Computed values

* triclinic Ba3Bi2RuO9 in P-1, No. 2: DFT (r2SCAN) unit cell volume (Z = 2) 470.4 Å³
* orthorhombic CsCuO2 in Cmcm, No. 63: DFT (r2SCAN) unit cell volume 350.7 Å³, number of atoms in the cell 16
* monoclinic Na2TeBr3Cl3 in Cm, No. 8: MACE-MPA-0 (machine-learned potential) unit cell volume (18 atoms) 595.2 Å³, volume per atom 33.07 Å³
* hexagonal ScCuSn in P6_3mc, No. 186: DFT (r2SCAN) unit cell volume 114.5 Å³, number of formula units Z 2, volume per atom 19.08 Å³
* tetragonal In3Al2N5 in I-4m2, No. 119: DFT (r2SCAN) unit cell volume 266.4 Å³, number of formula units Z 2, volume per atom 13.32 Å³
* TlLaO2 in P-3m1: r²SCAN+rVV10 unit cell volume 152.9 Å³, number of formula units Z 2
* V3Mo in Cmcm: DFT (r2SCAN) unit cell volume (Z = 4) 220.7 Å³
* triclinic C10H6O2 in P-1, No. 2: rVV10 unit cell volume (Z = 2) 349.6 Å³
* beta-SnS in Cmcm: DFT-LDA unit cell volume (8 atoms) 180.8 Å³
* orthorhombic CoB in Cmcm, No. 63: r²SCAN+rVV10 unit cell volume (Z = 4) 60.67 Å³
* orthorhombic Cu2SiS2Se in Imm2, No. 44: DFT (r2SCAN) unit cell volume 222.3 Å³, number of formula units Z 2
* orthorhombic FeCo3Ge in Cmcm, No. 63: DFT (r2SCAN) unit cell volume (20 atoms) 229.0 Å³
* AgLiCl2 in R-3m: PBE+D3 unit cell volume (hexagonal axes, 12 atoms) 230.9 Å³
* Cd3ZnS3Te in P3m1: PET-OMAD-S (machine-learned potential) unit cell volume (8 atoms) 203.4 Å³
* tetragonal SrZn3Si in I4mm, No. 107: PET-MAD-S 1.6 (machine-learned potential) unit cell volume (Z = 2) 191.3 Å³
* RuSn2 in Fm-3m: DFT (r2SCAN) unit cell volume 254.5 Å³, number of formula units Z 4